DFT results

Formula	Symmetry	Theory	Result
rhombohedral Al4Cu	R-3m	r2SCAN+rVV10	conventional cell volume (hexagonal axes, 15 atoms) 222.8 Å³
tetragonal SnSrLi2S4	I-42m	DFT-r2SCAN	conventional cell volume (Z = 2) 358.6 Å³